Calculated properties

Compound & Symmetry & Method & Result \\
\hline
cubic Na$_{3}$As & Fm$\bar{3}$m & DFT-PBEsol & unit cell volume (Z = 4) 356.6 Å³ \\
orthorhombic NdInO$_{3}$ & Pnma & DFT-r2SCAN & conventional cell volume (20 atoms) 273.8 Å³; volume per atom 13.69 Å³ \\
Lu4Te3SeS3 & C2 & DFT-r2SCAN & unit-cell volume (22 atoms) 588.4 Å³; volume per atom 26.75 Å³ \\
cubic TiNi$_{2}$Al & Fm$\bar{3}$m & DFT-r2SCAN & unit cell volume 199.8 Å³; number of formula units Z 4 \\
tetragonal BeAl$_{2}$CSe$_{2}$ & I$\bar{4}$m2 & DFT-r2SCAN & cell volume V (12 atoms) 199.7 Å³ \\
LiBa2AgBi2 & P-6m2 & DFT (LDA) & unit cell volume 185.7 Å³; number of atoms in the cell 6; volume per atom 30.94 Å³ \\
monoclinic CdAlInS$_{2}$Te$_{2}$ & C2 & DFT-r2SCAN & conventional cell volume 415.4 Å³; number of formula units Z 2 \\
rhombohedral Cu$_{4}$SnP$_{10}$ & R3m & DFT-HSE06 & cell volume V (hexagonal axes, 45 atoms) 827.6 Å³ \\